Simulation summary

Formula; Space group; Theory; Result
Mo3Nb4Ta4; C2/m, no. 12; r2SCAN; "avg. Bader charge (Ta) 0.10 e; avg. Bader charge (Nb) 0.31 e; avg. Bader charge (Mo) -0.55 e"
Rb3HTe; Pm-3m, no. 221; r2SCAN+rVV10; "avg. Bader charge (Rb) 0.76 e; avg. Bader charge (H) -0.75 e; avg. Bader charge (Te) -1.52 e"
SrZnMnP2O8; P-1, no. 2; r2SCAN+U; "avg. Bader charge (Sr) 1.72 e; avg. Bader charge (Zn) 1.40 e; avg. Bader charge (Mn) 1.58 e; avg. Bader charge (P) 3.86 e; avg. Bader charge (O) -1.55 e"
PtRh2YB; P4/mmm, no. 123; r2SCAN; "avg. Bader charge (Y) 1.81 e; avg. Bader charge (Rh) -0.50 e; avg. Bader charge (Pt) -0.86 e; avg. Bader charge (B) 0.06 e"
Ni4Sr2GeP3; P-4m2, no. 115; r2SCAN; "avg. Bader charge (Sr) 1.35 e; avg. Bader charge (Ni) -0.07 e; avg. Bader charge (Ge) -0.02 e; avg. Bader charge (P) -0.80 e"
ScBi2AgS5; Cmc2_1, no. 36; r2SCAN; "avg. Bader charge (Ag) 0.41 e; avg. Bader charge (Bi) 1.36 e; avg. Bader charge (Sc) 1.86 e; avg. Bader charge (S) -1.00 e"
Y6PtCu2; Immm; r2SCAN; "avg. Bader charge (Y) 1.11 e; avg. Bader charge (Pt) -3.10 e; avg. Bader charge (Cu) -1.78 e"
Ga3Au4AgSr2; P-4m2, no. 115; r2SCAN; "avg. Bader charge (Sr) 1.46 e; avg. Bader charge (Ag) -0.11 e; avg. Bader charge (Au) -0.96 e; avg. Bader charge (Ga) 0.34 e"
Al5CuLa; P4/mmm, no. 123; r2SCAN; "avg. Bader charge (La) 0.88 e; avg. Bader charge (Cu) -2.19 e; avg. Bader charge (Al) 0.26 e"
NiGe; C2/m, no. 12; r2SCAN; "avg. Bader charge (Ni) -0.17 e; avg. Bader charge (Ge) 0.17 e"
Sn3Au5Ba2; Ibam, no. 72; r2SCAN; "avg. Bader charge (Ba) 1.36 e; avg. Bader charge (Au) -0.78 e; avg. Bader charge (Sn) 0.39 e"
C4H5O3F3; C2, no. 5; r2SCAN+rVV10; "avg. Bader charge (C) 1.04 e; avg. Bader charge (H) 0.30 e; avg. Bader charge (O) -1.21 e; avg. Bader charge (F) -0.68 e"
Mg5SrBr12; C2/m, no. 12; r2SCAN+rVV10; "avg. Bader charge (Sr) 1.56 e; avg. Bader charge (Mg) 1.71 e; avg. Bader charge (Br) -0.84 e"
AgCu2O4; I41/a; r2SCAN; "avg. Bader charge (Ag) 1.17 e; avg. Bader charge (Cu) 1.21 e; avg. Bader charge (O) -0.90 e"
CrBe2KF8; R-3, no. 148; r2SCAN+U; "avg. Bader charge (K) 0.92 e; avg. Bader charge (Be) 1.78 e; avg. Bader charge (Cr) 2.11 e; avg. Bader charge (F) -0.82 e"
PdIrNbTa; Pmmm, no. 47; r2SCAN; "avg. Bader charge (Ta) 1.13 e; avg. Bader charge (Nb) 1.06 e; avg. Bader charge (Ir) -1.35 e; avg. Bader charge (Pd) -0.84 e"